Computed values

When tetragonal BaCuAs (space group No. 109) is calculated with MACE-MPA-0 (machine-learned potential), the C44 is 28.95 GPa, the Hill-averaged Poisson ratio is 0.233, the polycrystalline longitudinal elastic wave velocity vl is 3.757 km s⁻¹, the isotropic aggregate VS is 2.216 km s⁻¹ and the Debye characteristic temperature from elastic data is 247.7 K.
When trigonal SrFe2O6 (space group No. 162) is calculated with GGA-PBEsol (remark: not the ground state), the C44 is 43.47 GPa, the maximum site-projected spin moment is 2.238 μB, the Hill-averaged Poisson ratio is 0.320, the polycrystalline longitudinal elastic wave velocity vl is 6.280 km s⁻¹, the isotropic aggregate VS is 3.234 km s⁻¹ and the Debye characteristic temperature from elastic data is 467.4 K.
When tetragonal Pt5Li (space group No. 123) (cell parameters taken from Pt5Cu) is calculated with PET-OMat-S (machine-learned potential), the C44 is 66.08 GPa, the Hill-averaged Poisson ratio is 0.327, the polycrystalline longitudinal elastic wave velocity vl is 3.139 km s⁻¹, the isotropic aggregate VS is 1.593 km s⁻¹ and the Debye characteristic temperature from elastic data is 215.6 K.
We ran PET-MAD-S 1.6 (machine-learned potential) on rhombohedral Hf5Al2N3 (space group No. 166) and found that its C44 is 139.4 GPa, its Hill-averaged Poisson ratio is 0.204, its polycrystalline longitudinal elastic wave velocity vl is 5.348 km s⁻¹, its isotropic aggregate VS is 3.261 km s⁻¹ and its Debye characteristic temperature from elastic data is 436.6 K.
We ran PET-OMAD-S (machine-learned potential) on CsK5As2 (space group P3m1) (on the lattice of CsK5P2) and found that its C44 is 6.55 GPa, its Hill-averaged Poisson ratio is 0.290, its polycrystalline longitudinal elastic wave velocity vl is 3.161 km s⁻¹, its isotropic aggregate VS is 1.718 km s⁻¹ and its Debye characteristic temperature from elastic data is 173.3 K.
We ran PET-OMAD-S (machine-learned potential) on hexagonal YRuAl (space group No. 187) and found that its C44 is 45.61 GPa, its Hill-averaged Poisson ratio is 0.343, its polycrystalline longitudinal elastic wave velocity vl is 4.955 km s⁻¹, its isotropic aggregate VS is 2.425 km s⁻¹ and its Debye characteristic temperature from elastic data is 303.2 K.
We ran PET-OMat-S (machine-learned potential) on tetragonal MoPtPdNi (space group No. 99) and found that its C44 is 108.3 GPa, its Hill-averaged Poisson ratio is 0.324, its polycrystalline longitudinal elastic wave velocity vl is 4.914 km s⁻¹, its isotropic aggregate VS is 2.510 km s⁻¹ and its Debye characteristic temperature from elastic data is 345.3 K.
We ran PET-OMAD-S (machine-learned potential) on tetragonal LaAlSi (space group No. 109) and found that its C44 is 49.87 GPa, its Hill-averaged Poisson ratio is 0.265, its polycrystalline longitudinal elastic wave velocity vl is 5.350 km s⁻¹, its isotropic aggregate VS is 3.027 km s⁻¹ and its Debye characteristic temperature from elastic data is 356.4 K.